{"formula": "Pr2Fe3Co6Si9", "sg": "No. 65", "xc": "r2SCAN", "G [GPa]": 104, "E-modulus [GPa]": 259}